First-principles data

BaPt2Zn3 in P6/mmm | r2SCAN meta-GGA | energy above the convex hull 66 meV per atom | cohesive energy E_c 3.57 eV/atom | N(E_F) 0.33 per eV per atom | band value of the electronic specific heat coefficient 4.68 mJ/(mol K²) | calculated density 10.24 g/cm^3 | formation energy per atom including spin-orbit coupling -0.573 eV/atom
MgZrTi3S8 in R-3m | r2SCAN meta-GGA | energy above the convex hull 23 meV per atom | cohesive energy E_c 5.10 eV/atom | N(E_F) 0.35 per eV per atom | band value of the electronic specific heat coefficient 10.8 mJ/(mol K²) | calculated density 3.25 g/cm^3
YCo4Si6 in I-42m | r2SCAN meta-GGA | energy above the convex hull 106 meV per atom | cohesive energy E_c 5.10 eV/atom | N(E_F) 0.42 per eV per atom | band value of the electronic specific heat coefficient 11.0 mJ/(mol K²) | calculated density 5.47 g/cm^3
Cu2HgGeTeSe3 in Cm | r²SCAN+rVV10 | energy above the convex hull 25 meV per atom | cohesive energy E_c 3.20 eV/atom | N(E_F) 0.011 per eV per atom | band value of the electronic specific heat coefficient 0.24 mJ/(mol K²) | calculated density 6.58 g/cm^3 | formation energy per atom including spin-orbit coupling -0.237 eV/atom
PdAuAl in P-62m | r2SCAN meta-GGA | energy above the convex hull 0.0 meV per atom | cohesive energy E_c 4.33 eV/atom | N(E_F) 0.18 per eV per atom | band value of the electronic specific heat coefficient 1.26 mJ/(mol K²) | calculated density 11.87 g/cm^3 | formation energy per atom including spin-orbit coupling -0.630 eV/atom
Rb2RhCl6 in Fm-3m | r²SCAN+rVV10 | energy above the convex hull 0.0 meV per atom | cohesive energy E_c 3.24 eV/atom | N(E_F) 0.74 per eV per atom | band value of the electronic specific heat coefficient 15.66 mJ/(mol K²) | calculated density 3.49 g/cm^3
Ca2Pd6SiP in Pmmn | r2SCAN meta-GGA | energy above the convex hull 96 meV per atom | cohesive energy E_c 4.44 eV/atom | N(E_F) 0.36 per eV per atom | band value of the electronic specific heat coefficient 8.5 mJ/(mol K²) | calculated density 6.92 g/cm^3
CaZrSb2 in R3m | r²SCAN+rVV10 | energy above the convex hull 63 meV per atom | cohesive energy E_c 4.38 eV/atom | N(E_F) 0.26 per eV per atom | band value of the electronic specific heat coefficient 2.44 mJ/(mol K²) | calculated density 5.49 g/cm^3 | formation energy per atom including spin-orbit coupling -0.936 eV/atom
UCu4Ag in F-43m | r2SCAN meta-GGA | energy above the convex hull 0.0 meV per atom | cohesive energy E_c 3.99 eV/atom | N(E_F) 0.64 per eV per atom | band value of the electronic specific heat coefficient 9.12 mJ/(mol K²) | calculated density 10.93 g/cm^3 | formation energy per atom including spin-orbit coupling -0.015 eV/atom; vs lab value: Sommerfeld coefficient 310.2 mJ/(mol K²)
TlFeHfS3 in Cmcm | r2SCAN meta-GGA | energy above the convex hull 35 meV per atom | cohesive energy E_c 4.76 eV/atom | N(E_F) 0.21 per eV per atom | band value of the electronic specific heat coefficient 3.00 mJ/(mol K²) | calculated density 6.86 g/cm^3 | formation energy per atom including spin-orbit coupling -1.068 eV/atom
ScPt2Cu in I4/mmm | r2SCAN meta-GGA | energy above the convex hull 38 meV per atom | cohesive energy E_c 5.74 eV/atom | N(E_F) 0.32 per eV per atom | band value of the electronic specific heat coefficient 3.04 mJ/(mol K²) | calculated density 13.59 g/cm^3 | formation energy per atom including spin-orbit coupling -0.891 eV/atom
Pd6Pt2Cu in C2/m | r2SCAN meta-GGA | energy above the convex hull 74 meV per atom | cohesive energy E_c 4.41 eV/atom | N(E_F) 1.23 per eV per atom | band value of the electronic specific heat coefficient 26.19 mJ/(mol K²) | calculated density 13.61 g/cm^3 | formation energy per atom including spin-orbit coupling 0.014 eV/atom
NiIrTe6 in R-3 | r2SCAN meta-GGA | energy above the convex hull 122 meV per atom | cohesive energy E_c 3.29 eV/atom | N(E_F) 0.56 per eV per atom | band value of the electronic specific heat coefficient 10.56 mJ/(mol K²) | calculated density 8.56 g/cm^3 | formation energy per atom including spin-orbit coupling -0.112 eV/atom
TaNbSe3 in Ama2 | r²SCAN+rVV10 | energy above the convex hull 81 meV per atom | cohesive energy E_c 5.53 eV/atom | N(E_F) 0.23 per eV per atom | band value of the electronic specific heat coefficient 2.65 mJ/(mol K²) | calculated density 7.90 g/cm^3 | formation energy per atom including spin-orbit coupling -0.881 eV/atom
Ca2Pd3Bi2 in C2/m | r2SCAN meta-GGA | energy above the convex hull 72 meV per atom | cohesive energy E_c 3.66 eV/atom | N(E_F) 0.44 per eV per atom | band value of the electronic specific heat coefficient 7.28 mJ/(mol K²) | calculated density 8.41 g/cm^3 | formation energy per atom including spin-orbit coupling -0.627 eV/atom
LaNiAu in C2/m | r2SCAN meta-GGA | energy above the convex hull 63 meV per atom | cohesive energy E_c 4.57 eV/atom | N(E_F) 0.65 per eV per atom | band value of the electronic specific heat coefficient 4.62 mJ/(mol K²) | calculated density 9.85 g/cm^3 | formation energy per atom including spin-orbit coupling -0.582 eV/atom